Q: What does DD-RSH-CAM give for V(N) in Ga₇BN₈ in Cm (Wyckoff 4b, (x, y, z) = (0.08, 0.28, 0.53)) (remark: further charges may be stable)?
A: The (+/2+) thermodynamic transition level above the valence band edge is 0.75 eV and the (+/2+) thermodynamic transition level below the conduction band edge is 3.10 eV.

Task: estimate the r2SCAN meta-GGA result for In₃ZnRhLa in Pmma.
Answer: Im ε_inter at ħω = 3 eV 14 and Im ε_inter at ħω = 5 eV 7.2

Q: What does r2SCAN+SOC give for GaSe2 in P1 (remark: The undoped crystal's own electrons and holes change the coefficient by 10 μV/K or more up to 10¹⁸ per cm³ at 900 K, and the second set's often at heavier doping and lower temperature too. Those values hang on the gap, and on giving electrons and holes the same relaxation time. r2SCAN usually makes a gap too narrow. HSE06 gives these bands a gap of 1.57 eV)?
A: The intrinsic Seebeck coefficient along the direction of highest electrical conductivity at 600 K is -846 μV K⁻¹, the intrinsic Seebeck coefficient along the direction of highest electrical conductivity at 900 K is -622 μV K⁻¹, the zero-doping Seebeck coefficient at 600 K in the second most conductive principal direction is 71 μV K⁻¹, the zero-doping Seebeck coefficient at 900 K in the second most conductive principal direction is 98 μV K⁻¹, the 600 K undoped thermopower along the axis of third-highest σ is -595 μV K⁻¹ and the 900 K undoped thermopower along the axis of third-highest σ is -443 μV K⁻¹.

Q: What does r2SCAN+rVV10 give for In₃AgAs₂S₂ in P4̄m2 (temp. 300 K)?
A: The ω at 50% κph accumulation is 49 cm-1 and the ω at 90% κph accumulation is 124 cm-1.